Simulation summary

Crystal  Symmetry  Case  Theory  Result  measured
Co<sub>2</sub>GaGe<sub>2</sub>  P-3m1  -  r2SCAN  absorption cross section per unit volume of a small sphere in water from 400 to 700 nm 15 μm²/μm³; absorption cross section per unit volume of a small sphere in water from 700 to 1350 nm 5.1 μm²/μm³  -
Ba2Al7Sn  P-4m2  -  optPBE-vdW  atomic volume 25.1 A^3/atom  -
Hg<sub>2</sub>SICl  C2/m  -  r2SCAN+rVV10  energy above the ground-state hull 64 meV/atom; cohesive energy per atom 1.89 eV per atom; volumetric mass density 6.64 g/cc; DFT+SOC formation energy -0.429 eV per atom  -
β-gallium(II) sulfide  P6<sub>3</sub>/mmc  -  LDA  calculated minimum vertical band gap 1.593 eV  smallest direct gap 3.1 eV (hexagonal layered)
Hf3PTe3  P21/m  (010) surface, 5.7 Å film  HSE06  calculated energy gap 0.00 eV  -
AgAuS  P2<sub>1</sub>/m  ε<sub>biax</sub> = +2% in the (100) plane, all other strains zero  HSE06+D3(BJ)  calculated minimum vertical band gap 0.771 eV; elastic strain energy 6.156 meV/atom; mean in-plane normal stress in the tension-positive convention 2.266 GPa  -
bodieite (Bi<sub>2</sub>(SO<sub>4</sub>)(TeO<sub>3</sub>)<sub>2</sub>)  -  conduction-band electrons  r2SCAN + spin-orbit coupling  thermopower S with 1e+18 carriers/cm³ at room temperature -672 uV/K; thermopower S with 1e+19 carriers/cm³ at room temperature -474 uV/K; thermopower S with 1e+20 carriers/cm³ at room temperature -279 uV/K; thermopower S with 1e+21 carriers/cm³ at room temperature -106 uV/K  -
CaGa<sub>2</sub>SnO<sub>6</sub>  R-3  -  r2SCAN  energy separation between the two highest valence bands 0.00 eV  -